Within DFT-PBEsol, GaRh2Sc4 (space group R-3m, rhombohedral) is found to have a volume of the unit cell (hexagonal axes) of 391.5 Å³ and a number of atoms in the cell of 21.

Within r²SCAN+rVV10, CsKPb2O3 (space group C2) is found to have a volume of the unit cell of 665.8 Å³, a number of formula units Z of 4 and a volume per atom of 23.78 Å³.

Within DFT-PBE, Eu2TeSe (space group R-3m, rhombohedral) is found to have a volume of the unit cell (hexagonal axes, 12 atoms) of 376.4 Å³ and a volume per atom of 31.37 Å³.

Within r²SCAN+rVV10, Fr2Cu2HfSe4 (space group C222) is found to have a volume of the unit cell (18 atoms) of 516.4 Å³.

Ga10Fe5Ge (space group P2/m, monoclinic) was studied in DFT-r2SCAN, where its volume of the unit cell equals 248.0 Å³, its number of formula units Z equals 1 and its volume per atom equals 15.50 Å³.

Cd3F2BrCl3 (space group Fmm2, orthorhombic) was studied in DFT-PBE, where its volume of the unit cell (36 atoms) equals 1045 Å³.

orthorhombic Bi2Se3 (space group Pnma) was studied in r²SCAN+rVV10, where its volume of the unit cell (20 atoms) equals 569.0 Å³.

Within DFT-PBE, Ir3Ce (space group Pm-3m, cubic) is found to have a volume of the unit cell (4 atoms) of 67.96 Å³.

BiCdBaCs2As (space group Pmc2_1, orthorhombic) was studied in r²SCAN+rVV10, where its volume of the unit cell (12 atoms) equals 448.7 Å³ and its volume per atom equals 37.39 Å³.

Within DFT-r2SCAN, In2ZnLa6 (space group P-62m, hexagonal) is found to have a volume of the unit cell of 292.7 Å³ and a number of atoms in the cell of 9.

FeCuS2 (space group Fmm2, orthorhombic) was studied in DFT-r2SCAN, where its volume of the unit cell equals 596.5 Å³ and its number of formula units Z equals 8.

Within DFT-PBEsol, PtSnS4 (space group Imma, orthorhombic) is found to have a volume of the unit cell of 526.1 Å³, a number of atoms in the cell of 24 and a volume per atom of 21.92 Å³.

Within PET-OMat-S (machine-learned potential), RuAu (space group Fddd) is found to have a volume of the unit cell of 249.6 Å³ and a number of atoms in the cell of 16.

ThTi2H6 (space group R-3m) was studied in DFT-PBEsol, where its volume of the unit cell (hexagonal axes, Z = 6) equals 472.5 Å³ and its volume per atom equals 8.750 Å³.

CuS (space group Fm-3m, cubic) was studied in DFT-PBEsol, where its volume of the unit cell equals 111.1 Å³ and its number of formula units Z equals 4.

Within DFT-PBEsol, ZrSCl (space group Pmmn, orthorhombic) is found to have a volume of the unit cell of 136.6 Å³ and a number of formula units Z of 2.

WZr3 (space group Immm, orthorhombic) was studied in DFT-r2SCAN, where its volume of the unit cell equals 169.1 Å³, its number of formula units Z equals 2 and its volume per atom equals 21.14 Å³.

CuAgLa2Si2 (space group P-6m2, hexagonal) was studied in DFT-PBEsol, where its volume of the unit cell equals 130.7 Å³ and its number of formula units Z equals 1.

Within r²SCAN+rVV10, Y2NiSnSe6 (space group P1) is found to have a volume of the unit cell (Z = 8) of 2056 Å³ and a volume per atom of 25.70 Å³.

Ni2ZrLaGe2 (space group P-3m1, trigonal) was studied in LAK, where its volume of the unit cell equals 114.7 Å³ and its number of formula units Z equals 1.

Rh3NiNa3O8 (space group R-3m, rhombohedral) was studied in r²SCAN+U, where its volume of the unit cell (hexagonal axes) equals 504.0 Å³ and its number of formula units Z equals 3.

Within r²SCAN+rVV10, CaSiTeO6 (space group P312, trigonal) is found to have a volume of the unit cell (9 atoms) of 105.3 Å³.

Within PET-OMat-S (machine-learned potential), NbLiNaO2 (space group Cm, monoclinic) is found to have a volume of the unit cell of 129.9 Å³ and a number of formula units Z of 2.

CuPt-ordered AlGaAs2 (space group R3m, rhombohedral) was studied in DFT-PBE, where its volume of the unit cell (hexagonal axes) equals 285.5 Å³ and its number of formula units Z equals 3.